First-principles data

orthorhombic Al3 Ru1 [Cmcm]; r2SCAN meta-GGA; avg. Im ε_inter for λ from 800 to 2500 nm: 18